Simulation summary

QSGW run on CsK2YNb2O8 (space group P-3) finished: smallest direct gap from quasiparticle self-consistent GW = 8.62 eV